Calculated properties

tetragonal Ba₄PbO₅ in I4, tetragonal by r²SCAN -> conventional cell volume (20 atoms) 412.8 Å³, volume per atom 20.64 Å³